Simulation summary

With r²SCAN, we obtain for Sr2Au2In (P4/mbm, #127) an energy above the hull (EAH) of 42 meV atom⁻¹, a cohesive energy of the solid of 3.30 eV per atom, a total DOS at the Fermi energy of 0.60 per eV per atom, a bare Sommerfeld coefficient of 7.05 mJ/(mol K²), a crystallographic density Dx of 8.16 g/cm³ and a formation energy with SOC of -0.731 eV per atom.
Calculations on Mg5Al (P1, #1) with r²SCAN yield an energy above the hull (EAH) of 31 meV atom⁻¹, a cohesive energy of the solid of 2.00 eV per atom, a total DOS at the Fermi energy of 0.39 per eV per atom, a bare Sommerfeld coefficient of 5.46 mJ/(mol K²) and a crystallographic density Dx of 1.93 g/cm³.
With r²SCAN, we obtain for CrPd8Pt2 (C2/m, #12) an energy above the hull (EAH) of 37 meV atom⁻¹, a cohesive energy of the solid of 4.41 eV per atom, a total DOS at the Fermi energy of 1.40 per eV per atom, a bare Sommerfeld coefficient of 36.3 mJ/(mol K²), a crystallographic density Dx of 13.12 g/cm³ and a formation energy with SOC of -0.078 eV per atom.
With r²SCAN, we obtain for Ca2IrAuN (P4/mmm) an energy above the hull (EAH) of 0.0 meV atom⁻¹, a cohesive energy of the solid of 4.73 eV per atom, a total DOS at the Fermi energy of 0.34 per eV per atom, a bare Sommerfeld coefficient of 4.05 mJ/(mol K²), a crystallographic density Dx of 8.42 g/cm³ and a formation energy with SOC of -0.826 eV per atom.
With r²SCAN, we obtain for YIr2Al9 (I4_1/amd, #141) an energy above the hull (EAH) of 78 meV atom⁻¹, a cohesive energy of the solid of 4.82 eV per atom, a total DOS at the Fermi energy of 0.35 per eV per atom, a bare Sommerfeld coefficient of 10.0 mJ/(mol K²), a crystallographic density Dx of 6.07 g/cm³ and a formation energy with SOC of -0.591 eV per atom.
With r²SCAN, we obtain for SrMgAg2Al (I-4m2, #119) an energy above the hull (EAH) of 36 meV atom⁻¹, a cohesive energy of the solid of 2.79 eV per atom, a total DOS at the Fermi energy of 0.55 per eV per atom, a bare Sommerfeld coefficient of 6.45 mJ/(mol K²) and a crystallographic density Dx of 5.04 g/cm³.
With r²SCAN, we obtain for Ni3Cu (R-3m, #166) an energy above the hull (EAH) of 26 meV atom⁻¹, a cohesive energy of the solid of 4.44 eV per atom, a total DOS at the Fermi energy of 1.02 per eV per atom, a bare Sommerfeld coefficient of 9.60 mJ/(mol K²) and a crystallographic density Dx of 9.28 g/cm³.
With r²SCAN, we obtain for Ce3NdPm2N6 (C2/m, #12) an energy above the hull (EAH) of 0.0 meV atom⁻¹, a total DOS at the Fermi energy of 0.52 per eV per atom, a bare Sommerfeld coefficient of 14.6 mJ/(mol K²), a crystallographic density Dx of 7.89 g/cm³ and a net magnetic moment excluding the Nd and Pm 4f moments of 0.00 μB per formula unit.
With r²SCAN, we obtain for Ca2Hg (Pnma, #62) an energy above the hull (EAH) of 0.0 meV atom⁻¹, a cohesive energy of the solid of 1.99 eV per atom, a total DOS at the Fermi energy of 0.81 per eV per atom, a bare Sommerfeld coefficient of 5.70 mJ/(mol K²), a crystallographic density Dx of 4.98 g/cm³ and a formation energy with SOC of -0.503 eV per atom. In the lab, Ca2Hg (Pnma) shows a formation enthalpy of -120 kJ/mol (298 K, Knudsen effusion mass spectrometry).
Calculations on LaCuGe (P6_3/mmc, #194) with r²SCAN yield an energy above the hull (EAH) of 0.0 meV atom⁻¹, a cohesive energy of the solid of 4.65 eV per atom, a total DOS at the Fermi energy of 0.19 per eV per atom, a bare Sommerfeld coefficient of 1.32 mJ/(mol K²) and a crystallographic density Dx of 6.91 g/cm³.
Calculations on Cs2MgU3O12 (R-3m) with r²SCAN yield an energy above the hull (EAH) of 99 meV atom⁻¹, a cohesive energy of the solid of 5.80 eV per atom, a total DOS at the Fermi energy of 0.55 per eV per atom, a bare Sommerfeld coefficient of 23.2 mJ/(mol K²), a crystallographic density Dx of 6.12 g/cm³ and a formation energy with SOC of -2.903 eV per atom.
With r²SCAN+U, we obtain for CaBiMn2O6 (Pmn21) an energy above the hull (EAH) of 22 meV atom⁻¹, a total DOS at the Fermi energy of 0.16 per eV per atom, a bare Sommerfeld coefficient of 3.8 mJ/(mol K²), a crystallographic density Dx of 6.76 g/cm³ and a formation energy with SOC of -2.073 eV per atom.
With r²SCAN, we obtain for WCrB (Pmma) an energy above the hull (EAH) of 29 meV atom⁻¹, a cohesive energy of the solid of 6.16 eV per atom, a total DOS at the Fermi energy of 0.39 per eV per atom, a bare Sommerfeld coefficient of 2.79 mJ/(mol K²), a crystallographic density Dx of 12.75 g/cm³ and a formation energy with SOC of -0.266 eV per atom.
Calculations on Ce2Co12P7 (P-6, #174) with r²SCAN yield an energy above the hull (EAH) of 2 meV atom⁻¹, a cohesive energy of the solid of 4.91 eV per atom, a total DOS at the Fermi energy of 0.43 per eV per atom, a bare Sommerfeld coefficient of 21.2 mJ/(mol K²) and a crystallographic density Dx of 7.88 g/cm³.
With r²SCAN, we obtain for Ga3Sn (Cmcm, #63) an energy above the hull (EAH) of 153 meV atom⁻¹, a cohesive energy of the solid of 2.79 eV per atom, a total DOS at the Fermi energy of 0.42 per eV per atom, a bare Sommerfeld coefficient of 3.96 mJ/(mol K²), a crystallographic density Dx of 6.63 g/cm³ and a formation energy with SOC of 0.155 eV per atom.
With r²SCAN, we obtain for CoRh3Ga4 (P4/mmm) an energy above the hull (EAH) of 1 meV atom⁻¹, a cohesive energy of the solid of 4.64 eV per atom, a total DOS at the Fermi energy of 0.25 per eV per atom, a bare Sommerfeld coefficient of 4.72 mJ/(mol K²) and a crystallographic density Dx of 10.23 g/cm³.
With r²SCAN, we obtain for Rh4ZnAl3 (Pmmm, #47) an energy above the hull (EAH) of 1 meV atom⁻¹, a cohesive energy of the solid of 5.29 eV per atom, a total DOS at the Fermi energy of 0.18 per eV per atom, a bare Sommerfeld coefficient of 3.44 mJ/(mol K²) and a crystallographic density Dx of 8.78 g/cm³.
Calculations on TiTaMo (C2/m, #12) with r²SCAN yield an energy above the hull (EAH) of 7 meV atom⁻¹, a cohesive energy of the solid of 6.22 eV per atom, a total DOS at the Fermi energy of 0.91 per eV per atom, a bare Sommerfeld coefficient of 6.42 mJ/(mol K²), a crystallographic density Dx of 10.76 g/cm³ and a formation energy with SOC of -0.129 eV per atom.
Calculations on TlRuSbO6 (P312, #149) with r²SCAN yield an energy above the hull (EAH) of 49 meV atom⁻¹, a cohesive energy of the solid of 4.29 eV per atom, a total DOS at the Fermi energy of 0.17 per eV per atom, a bare Sommerfeld coefficient of 3.51 mJ/(mol K²), a crystallographic density Dx of 7.65 g/cm³ and a formation energy with SOC of -1.161 eV per atom.
Calculations on La2Fe2Si2C (C2/m) with r²SCAN yield an energy above the hull (EAH) of 0.0 meV atom⁻¹, a cohesive energy of the solid of 5.39 eV per atom, a total DOS at the Fermi energy of 0.23 per eV per atom, a bare Sommerfeld coefficient of 3.85 mJ/(mol K²) and a crystallographic density Dx of 5.92 g/cm³.
Calculations on LaRu (P63/mmc) with r²SCAN yield an energy above the hull (EAH) of 0.0 meV atom⁻¹, a cohesive energy of the solid of 5.36 eV per atom, a total DOS at the Fermi energy of 0.46 per eV per atom, a bare Sommerfeld coefficient of 2.20 mJ/(mol K²) and a crystallographic density Dx of 7.82 g/cm³.
With r²SCAN, we obtain for PtAg5 (Cm, #8) an energy above the hull (EAH) of 18 meV atom⁻¹, a cohesive energy of the solid of 3.35 eV per atom, a total DOS at the Fermi energy of 0.31 per eV per atom, a bare Sommerfeld coefficient of 4.32 mJ/(mol K²), a crystallographic density Dx of 12.06 g/cm³ and a formation energy with SOC of -0.005 eV per atom.
Calculations on La2Ru2Zn15 (R-3m, #166) with r²SCAN yield an energy above the hull (EAH) of 20 meV atom⁻¹, a cohesive energy of the solid of 2.50 eV per atom, a total DOS at the Fermi energy of 0.28 per eV per atom, a bare Sommerfeld coefficient of 12.3 mJ/(mol K²) and a crystallographic density Dx of 7.95 g/cm³.
Calculations on SrLa2YFe (P4/mmm, #123) with r²SCAN yield an energy above the hull (EAH) of 188 meV atom⁻¹, a cohesive energy of the solid of 3.51 eV per atom, a total DOS at the Fermi energy of 0.75 per eV per atom, a bare Sommerfeld coefficient of 8.80 mJ/(mol K²) and a crystallographic density Dx of 4.78 g/cm³.